Calculated properties

| formula | symmetry | system | functional | remark | result |
|---|---|---|---|---|---|
| CaTiN2 | Pmmn | - | DFT (r2SCAN) | - | electron density of states mass 1.2 m_e; effective density of conduction states at 300 K 3.1e+19 per cm³; distance to the next conduction band 1.72 eV; hole mass 0.65 m_e; hole density of states mass 0.68 m_e; effective density of valence states at 300 K 1.4e+19 per cm³ |
| GeO4Rb4 | P2_1/c, #14 | - | DFT (r2SCAN) | - | bulk modulus 30 GPa |
| O3Sc2 | - | interstitial Li diffusion, bixbyite, singly positive | hybrid DFT (HSE06) | this method missed its lab check | migration barrier (in all three dimensions) 0.54 eV |
| Cu2ZnGeSe2S2 | Fmm2 | - | DFT (r2SCAN) | - | electron Frohlich coupling 0.146; electron polaron binding 4.6 meV; electron polaron mass 0.11 m_e; hole Frohlich coupling 0.309; hole polaron binding 9.6 meV; mean longitudinal polar phonon 32 meV |
| InLa2Se | Cmcm, #63 | - | r²SCAN+rVV10 | - | elastic constant (C11) 73.5 GPa; elastic constant (C12) 38.7 GPa; elastic constant (C13) 58.7 GPa; elastic constant (C22) 133 GPa; elastic constant (C23) 28.3 GPa; elastic constant (C33) 95.4 GPa |
| NbSnZr | I4/mmm, #139 | - | DFT (r2SCAN) | - | shear modulus 46.5 GPa; Young's modulus 125 GPa; Poisson ratio 0.34; density 7.89 g/cm³; hydrostatic bulk modulus 130 GPa; universal anisotropy index 4.4 |
| Li2HgSiSe4 | I-42m | (100) surface, 5.7 Å film | hybrid DFT (HSE06) | - | surface ionization energy 5.88 eV |
| Ir4MnSi3Zr2 | P-4m2, #115 | - | DFT (r2SCAN) | - | log moment slope with log volume 1.32; hydrostatic bulk modulus 214 GPa |
| 8H-ZnS | P63mc | -1.2% biaxial strain in the (10-10) plane | DFT (r2SCAN) | - | lowest optical phonon at the zone centre (negative if imaginary) 33.27 cm⁻¹ |
| Zn5Se4S | R3m | - | hybrid DFT (HSE06) | - | energy of formation -0.89 eV/atom |
| bcc Sr | - | (111) surface plane, 5.4 Å thick layer | WC | - | surface energy 0.63 J/m2 |
| Nb2Ru5Ir | Pbam | - | DFT (r2SCAN) | - | absorption of a small sphere in water (400 to 700 nm) 6.9 μm²/μm³; absorption of a small sphere in water (700 to 1350 nm) 3.7 μm²/μm³ |